Simulation summary

crystal & symmetry & system & method & remark & result \\
\hline
Pt₃GeSi₂ & C222, orthorhombic & - & PBEsol & - & formation energy from the elements -0.41 eV/atom \\
TiMn & Pm-3m & - & r²SCAN + spin-orbit coupling & - & m_orb(Ti) for M ∥ c -0.008 μB; Ti orbital magnetic moment (spin quantization axis along a) -0.008 μB \\
ScCu–diamond(111) interface & - & - & r²SCAN & - & γ_int 1.54 J/m² \\
Ba6RhP2 & C2/m & - & r²SCAN+rVV10 & - & layer exfoliation energy 31.5 meV/Å^2; energy cost per atom of exfoliating a layer 192 meV/atom \\
Au(111) deposited on LiYF₄(112) & - & - & r²SCAN+rVV10 & this method failed a lab check: a work of adhesion's change between two substrates & work of separation W_sep 0.39 J/m²; W_adh (upper limit 2 × metal surface energy) 0.39 J/m²; contact angle 133 ° \\
β-HfB₂O₅ & - & - & HSEsol & - & theoretical energy gap 6.25 eV \\
PbNiY (101) surface & Pnma, orthorhombic & Y termination above PbNiY & r²SCAN & - & perpendicular relaxation of the outermost yttrium atoms away from the slab's central plane -0.21 Å \\
NpZnSr₂S₅ & Cmc2₁, orthorhombic & - & r²SCAN & - & energy above hull (E_hull) 17 meV/atom; cohesion energy 4.62 eV/atom; calculated density 4.88 g/cm3; formation enthalpy with spin-orbit coupling -1.930 eV/atom \\